First-principles data

ordered Zr0.5Ti0.5Te0.25S0.25Se1.5 in Pm, 1 + 1 superlattice | rev-vdW-DF2 | volume: 24.2 Å³ per atom